Computed values

Compound	Space group	Method	Result
TlIF	P2_1/c	r2SCAN+rVV10	number of electrons in occupied 6s states per Tl atom 1.9; Tl 6s-band center vs. VBM (occupied states) -2.99 eV; number of electrons in occupied 6p states per Tl atom 0.6; Tl 6p-band center vs. VBM (occupied states) -2.80 eV; number of electrons in occupied 5p states per I atom 4.8; I 5p-band center vs. VBM (occupied states) -1.84 eV
Ba5Pu2O12	P-1	r2SCAN+U	number of electrons in occupied 5p states per Ba atom 5.9; Ba 5p-band center vs. VBM (occupied states) -10.61 eV; number of electrons in occupied 6d states per Pu atom 1.7; Pu 6d-band center vs. VBM (occupied states) -2.81 eV; number of electrons in occupied 5f states per Pu atom 4.7; Pu 5f-band center vs. VBM (occupied states) -1.62 eV
Li2PbGeSe2S2	C2	r2SCAN	number of electrons in occupied 6s states per Pb atom 1.9; Pb 6s-band center vs. VBM (occupied states) -7.11 eV; number of electrons in occupied 6p states per Pb atom 1.5; number of electrons in occupied 4s states per Ge atom 1.2; Ge 4s-band center vs. VBM (occupied states) -9.61 eV; number of electrons in occupied 4p states per Ge atom 2.2
Ra2Cu(PO4)2	C2/m	r2SCAN+U	number of electrons in occupied 3d states per Cu atom 9.2; Cu 3d-band center vs. VBM (occupied states) -3.34 eV; number of electrons in occupied 3p states per P atom 1.1; P 3p-band center vs. VBM (occupied states) -4.69 eV; number of electrons in occupied 2p states per O atom 5.1; O 2p-band center vs. VBM (occupied states) -2.54 eV
MgZnTe2	I-42d	r2SCAN+rVV10	number of electrons in occupied 3d states per Zn atom 10; Zn 3d-band center vs. VBM (occupied states) -6.50 eV; number of electrons in occupied 5s states per Te atom 1.9; Te 5s-band center vs. VBM (occupied states) -10.55 eV; number of electrons in occupied 5p states per Te atom 5.2; Te 5p-band center vs. VBM (occupied states) -1.89 eV
olivine-type CaYbInS4	-	r2SCAN+rVV10	number of electrons in occupied 3p states per S atom 4.9; S 3p-band center vs. VBM (occupied states) -1.60 eV
Tl2PbCrCl6	P-1	r2SCAN+U+rVV10	number of electrons in occupied 3d states per Cr atom 4.6; Cr 3d-band center vs. VBM (occupied states) -2.06 eV; number of electrons in occupied 3p states per Cl atom 5.5; Cl 3p-band center vs. VBM (occupied states) -3.61 eV
Pd2PtAg	R-3m	r2SCAN	number of electrons in occupied 4d states per Pd atom 9.3; centroid of the occupied Pd 4d PDOS (EF = 0) -2.36 eV; number of electrons in occupied 5d states per Pt atom 8.9; centroid of the occupied Pt 5d PDOS (EF = 0) -3.06 eV; number of electrons in occupied 4d states per Ag atom 9.8; centroid of the occupied Ag 4d PDOS (EF = 0) -4.41 eV
RbNa2B6O10Br	Pnma	r2SCAN	number of electrons in occupied 4p states per Br atom 5.7; Br 4p-band center vs. VBM (occupied states) -0.15 eV
ZrTi2Sb	Cmcm	r2SCAN	number of electrons in occupied 5p states per Sb atom 3.7; centroid of the occupied Sb 5p PDOS (EF = 0) -3.94 eV
K2Sb2TeSe3	P1	r2SCAN+rVV10	number of electrons in occupied 3p states per K atom 6.0; K 3p-band center vs. VBM (occupied states) -13.36 eV; number of electrons in occupied 5s states per Sb atom 1.8; Sb 5s-band center vs. VBM (occupied states) -8.40 eV; number of electrons in occupied 5p states per Sb atom 2.6; number of electrons in occupied 5s states per Te atom 1.8
AcPdTaO6	P-31c	r2SCAN	number of electrons in occupied 5d states per Ta atom 2.3; Ta 5d-band center vs. VBM (occupied states) -3.85 eV; number of electrons in occupied 2p states per O atom 4.8; O 2p-band center vs. VBM (occupied states) -2.51 eV
Y2RuZn6	P-3m1	r2SCAN	number of electrons in occupied 4d states per Y atom 2.6; centroid of the occupied Y 4d PDOS (EF = 0) -2.14 eV; number of electrons in occupied 4d states per Ru atom 7.8; centroid of the occupied Ru 4d PDOS (EF = 0) -1.89 eV; number of electrons in occupied 3d states per Zn atom 10; centroid of the occupied Zn 3d PDOS (EF = 0) -7.44 eV
V3SeI3Br4	P1	r2SCAN+U+rVV10	number of electrons in occupied 4p states per Br atom 5.4; Br 4p-band center vs. VBM (occupied states) -3.05 eV
Mn2CrF6	P4_2/mnm	r2SCAN+U	number of electrons in occupied 3d states per Mn atom 5.1; Mn 3d-band center vs. VBM (occupied states) -3.71 eV; number of electrons in occupied 3d states per Cr atom 4.3; Cr 3d-band center vs. VBM (occupied states) -1.79 eV; number of electrons in occupied 2p states per F atom 5.7; F 2p-band center vs. VBM (occupied states) -6.48 eV
Cu8O7	I-4m2	r2SCAN+U	number of electrons in occupied 3d states per Cu atom 9.4; centroid of the occupied Cu 3d PDOS (EF = 0) -4.43 eV; number of electrons in occupied 2p states per O atom 5.1; centroid of the occupied O 2p PDOS (EF = 0) -4.84 eV
AgScSnS3	Pnma	r2SCAN	number of electrons in occupied 4d states per Ag atom 9.8; Ag 4d-band center vs. VBM (occupied states) -3.76 eV; number of electrons in occupied 3d states per Sc atom 1.6; number of electrons in occupied 5s states per Sn atom 1.7; Sn 5s-band center vs. VBM (occupied states) -5.98 eV; number of electrons in occupied 5p states per Sn atom 2.0
FePd8Ga2	C2/m	r2SCAN	number of electrons in occupied 4p states per Ga atom 2.0; centroid of the occupied Ga 4p PDOS (EF = 0) -3.95 eV
C2H6N8O3	P-1	r2SCAN+rVV10	number of electrons in occupied 2p states per C atom 1.9; C 2p-band center vs. VBM (occupied states) -6.41 eV; number of electrons in occupied 1s states per H atom 0.5; H 1s-band center vs. VBM (occupied states) -7.65 eV; number of electrons in occupied 2p states per O atom 4.4; O 2p-band center vs. VBM (occupied states) -3.64 eV
KBa2NpS5	Immm	r2SCAN+rVV10	number of electrons in occupied 3p states per K atom 6.0; K 3p-band center vs. VBM (occupied states) -13.92 eV; number of electrons in occupied 5p states per Ba atom 6.0; Ba 5p-band center vs. VBM (occupied states) -12.60 eV; number of electrons in occupied 6d states per Np atom 2.7; number of electrons in occupied 5f states per Np atom 3.9
Co2Ni3Rh2	C2/m	r2SCAN	number of electrons in occupied 3d states per Co atom 7.6; centroid of the occupied Co 3d PDOS (EF = 0) -2.96 eV; number of electrons in occupied 3d states per Ni atom 8.8; centroid of the occupied Ni 3d PDOS (EF = 0) -2.32 eV; number of electrons in occupied 4d states per Rh atom 8.3; centroid of the occupied Rh 4d PDOS (EF = 0) -3.11 eV
TiRhSn	P6_3/mmc	r2SCAN	number of electrons in occupied 3d states per Ti atom 2.9; centroid of the occupied Ti 3d PDOS (EF = 0) -1.88 eV; number of electrons in occupied 4d states per Rh atom 8.5; centroid of the occupied Rh 4d PDOS (EF = 0) -2.90 eV; number of electrons in occupied 5s states per Sn atom 1.3; centroid of the occupied Sn 5s PDOS (EF = 0) -8.57 eV
C14H30O22S2Zn	P-1	r2SCAN+rVV10	number of electrons in occupied 2p states per O atom 4.9; O 2p-band center vs. VBM (occupied states) -4.18 eV; number of electrons in occupied 3p states per S atom 1.5; S 3p-band center vs. VBM (occupied states) -7.18 eV
MnCu4Sn	F-43m	r2SCAN	number of electrons in occupied 3d states per Mn atom 5.5; centroid of the occupied Mn 3d PDOS (EF = 0) -3.60 eV; number of electrons in occupied 3d states per Cu atom 9.8; centroid of the occupied Cu 3d PDOS (EF = 0) -3.22 eV; number of electrons in occupied 5s states per Sn atom 1.5; centroid of the occupied Sn 5s PDOS (EF = 0) -7.98 eV